Calculations on Hf2TiN2 (C2/m) with r2SCAN yield a spectral width of the indefinite-permittivity range of 0.00 eV and an average imaginary part of the interband relative permittivity (800–2500 nm) of 32.
With r2SCAN, we obtain for the Pd-Sn-Bi compound Pd6SnBi (P4/mmm) a spectral width of the indefinite-permittivity range of 0.00 eV and an average imaginary part of the interband relative permittivity (800–2500 nm) of 36.
Calculations on the Y-Ni-In compound Y4Ni3In16 (P4/mmm) with r2SCAN yield a spectral width of the indefinite-permittivity range of 0.00 eV and an average imaginary part of the interband relative permittivity (800–2500 nm) of 49.
With r2SCAN, we obtain for the Zn-Ga compound ZnGa11 (P6/mmm) a spectral width of the indefinite-permittivity range of 0.00 eV and an average imaginary part of the interband relative permittivity (800–2500 nm) of 101.
With r2SCAN, we obtain for La2PdCu5 (Cmcm) a spectral width of the indefinite-permittivity range of 0.00 eV and an average imaginary part of the interband relative permittivity (800–2500 nm) of 43.
Calculations on the Ca-Sc-Ga compound CaScGa2 (Amm2) with r2SCAN yield a spectral width of the indefinite-permittivity range of 0.10 eV and an average imaginary part of the interband relative permittivity (800–2500 nm) of 25.
With r2SCAN, we obtain for the Sr-Ni-Rh-Ga compound SrNiRhGa2 (I-4m2) a spectral width of the indefinite-permittivity range of 0.00 eV and an average imaginary part of the interband relative permittivity (800–2500 nm) of 32.
With r2SCAN, we obtain for the Sc-Hf-Rh compound ScHfRh2 (P4/mmm) a spectral width of the indefinite-permittivity range of 0.00 eV and an average imaginary part of the interband relative permittivity (800–2500 nm) of 17.
Calculations on the Ca-Mg-Al compound Ca3Mg2Al4 (C2/m) with r2SCAN yield a spectral width of the indefinite-permittivity range of 0.00 eV and an average imaginary part of the interband relative permittivity (800–2500 nm) of 31.
Calculations on MgScNb2N4 (P2/m) with r2SCAN yield a spectral width of the indefinite-permittivity range of 0.92 eV and an average imaginary part of the interband relative permittivity (800–2500 nm) of 6.7.
Calculations on the Mg-Ag-Ga compound Mg3Ag3Ga2 (P-62m) with r2SCAN yield a spectral width of the indefinite-permittivity range of 0.00 eV and an average imaginary part of the interband relative permittivity (800–2500 nm) of 39.
With r2SCAN, we obtain for the Ti-Nb-Al compound Ti2Nb3Al3 (Pmmm) a spectral width of the indefinite-permittivity range of 0.00 eV and an average imaginary part of the interband relative permittivity (800–2500 nm) of 55.
With r²SCAN+rVV10, we obtain for the Ba-Sn-Bi compound Ba2SnBi4 (I4/mmm) a spectral width of the indefinite-permittivity range of 0.00 eV and an average imaginary part of the interband relative permittivity (800–2500 nm) of 31.
Calculations on the Y-Mg-Ir-Cu compound Y3Mg3Ir2Cu (P-62m) with r2SCAN yield a spectral width of the indefinite-permittivity range of 0.00 eV and an average imaginary part of the interband relative permittivity (800–2500 nm) of 44.
Calculations on the Sr-Rh-Ag-Bi compound Sr2Rh3AgBi4 (P-4m2) with r²SCAN+rVV10 yield a spectral width of the indefinite-permittivity range of 0.00 eV and an average imaginary part of the interband relative permittivity (800–2500 nm) of 30.
With r2SCAN, we obtain for MgRu2Si2 (magnesium ruthenium silicide) (I4/mmm) a spectral width of the indefinite-permittivity range of 0.00 eV and an average imaginary part of the interband relative permittivity (800–2500 nm) of 19.
Calculations on the Sr-Au-Ga compound SrAu4Ga4 (P4_2/nmc) with r2SCAN yield a spectral width of the indefinite-permittivity range of 0.00 eV and an average imaginary part of the interband relative permittivity (800–2500 nm) of 51.
Calculations on Mg2RuSi (magnesium ruthenium silicide) (P6_3/mmc) with r2SCAN yield a spectral width of the indefinite-permittivity range of 0.00 eV and an average imaginary part of the interband relative permittivity (800–2500 nm) of 12.
Calculations on Sr2Pd3PtAs4 (strontium palladium platinum arsenide) (P-4m2) with r2SCAN yield a spectral width of the indefinite-permittivity range of 0.00 eV and an average imaginary part of the interband relative permittivity (800–2500 nm) of 37.
Calculations on the La-Ni-Al compound LaNiAl4 (Cmcm) with r2SCAN yield a spectral width of the indefinite-permittivity range of 0.00 eV and an average imaginary part of the interband relative permittivity (800–2500 nm) of 39.
Calculations on ScZrGe4 (scandium zirconium germanide) (Amm2) with r2SCAN yield a spectral width of the indefinite-permittivity range of 0.00 eV and an average imaginary part of the interband relative permittivity (800–2500 nm) of 36.
Calculations on the Ba-Pt-Sn compound BaPt2Sn2 (P2_1/m) with r2SCAN yield a spectral width of the indefinite-permittivity range of 0.00 eV and an average imaginary part of the interband relative permittivity (800–2500 nm) of 39.
Calculations on Y2ZrRhPt2Zn3 (Amm2) with r2SCAN yield a spectral width of the indefinite-permittivity range of 0.00 eV and an average imaginary part of the interband relative permittivity (800–2500 nm) of 45.
Calculations on the Ni-In-Sn compound NiIn3Sn (C2/m) with r2SCAN yield a spectral width of the indefinite-permittivity range of 0.00 eV and an average imaginary part of the interband relative permittivity (800–2500 nm) of 62.